Formula & Space group & Theory & Result \\
\hline
Y-Au-Zn-Al compound Y4AuZn2Al & R-3m & r2SCAN meta-GGA & unit cell volume (hexagonal axes, 24 atoms) 551.8 Å³ \\
LiBiOTe & P3m1 & vdW-DF3-opt2 & unit cell volume 87.08 Å³; number of atoms in the cell 4 \\
AgPS3 & C2/m & DFT (PBE) & unit cell volume 509.0 Å³; number of formula units Z 4 \\
NaMnHg2F7 & Imma & PBE+U & unit cell volume 672.3 Å³; number of formula units Z 4 \\
Na2NiCoO4 & Imma & r2SCAN meta-GGA & unit cell volume 299.5 Å³; number of atoms in the cell 32 \\
Ag2HgSnSe2Te2 & C2 & r2SCANh & unit cell volume 490.9 Å³; number of formula units Z 2 \\
barium hydride (Ba3H4) & P63/mcm & r2SCAN meta-GGA & unit cell volume (14 atoms) 326.2 Å³; volume per atom 23.30 Å³ \\
magnesium zinc mercury arsenide (Mg4Zn3HgAs4) & P1 & HSE06 hybrid DFT & unit cell volume 257.3 Å³; number of atoms in the cell 12 \\
tin germanide (Sn7Ge) & Cm & SOGGA & unit cell volume (16 atoms) 524.7 Å³ \\
Nb2Ru & P-3m1 & r2SCAN+D3(BJ) & unit cell volume 96.75 Å³; number of atoms in the cell 6 \\
Ta-Ti-Pd-Zn compound TaTiPd4Zn2 & Cmmm & optPBE-vdW & unit cell volume 245.5 Å³; number of formula units Z 2; volume per atom 15.34 Å³ \\
titanium molybdenum carbide (TiMoC2) & R-3m & r2SCAN+rVV10 & unit cell volume (hexagonal axes) 121.4 Å³; number of formula units Z 3 \\
PtS & P42/m & HSE06 hybrid DFT & unit cell volume 272.2 Å³; number of formula units Z 8 \\
titanium chloride (TiCl4) & P2/c & vdW-DF-cx & unit cell volume (10 atoms) 246.6 Å³ \\
α′-CoFe & - & DFT (PBE) & unit cell volume (Z = 1) 23.12 Å³ \\
C12H8N2Te4 & P-1 & rVV10 & unit cell volume (26 atoms) 342.0 Å³ \\